Calculated properties

Formula & Symmetry & Functional & r2SCAN saturation magnetization μ_0M_s [T] \\
\hline
inverse trirutile WCr$_{2}$O$_{6}$ & P4$_{2}$/mnm, No. 136 & r²SCAN & 0.00 \\